DFT (r2SCAN) predicts that TiLaAsO [P4/nmm] has an energy above hull of 68 meV/atom, a cohesive energy of 5.83 eV/atom, a states at Fermi level of 0.54 per eV per atom, an unenhanced Sommerfeld coefficient of 5.08 mJ/(mol K²) and a density of 5.88 g/cm³. DFT (r2SCAN) gives Ce6BO6N3 [P21] an energy above hull of 0.0 meV/atom, a cohesive energy of 6.74 eV/atom, a states at Fermi level of 0.47 per eV per atom, an unenhanced Sommerfeld coefficient of 17.6 mJ/(mol K²) and a density of 6.94 g/cm³. DFT (r2SCAN) predicts that IrCoHf2 [P4/mmm] has an energy above hull of 7 meV/atom, a cohesive energy of 6.88 eV/atom, a states at Fermi level of 0.49 per eV per atom, an unenhanced Sommerfeld coefficient of 4.64 mJ/(mol K²), a density of 15.01 g/cm³ and a formation energy with spin-orbit coupling of -0.744 eV/atom. r²SCAN+rVV10 predicts that SnBeAg2Te4 [I-42m] has an isochoric heat capacity (50 K) of 93.6 J/(mol K), an isochoric heat capacity (100 K) of 145.6 J/(mol K), an isochoric heat capacity (200 K) of 178.4 J/(mol K), an isochoric heat capacity (298 K) of 188.8 J/(mol K), an isochoric heat capacity (600 K) of 196.8 J/(mol K) and an isochoric heat capacity (1000 K) of 198.4 J/(mol K).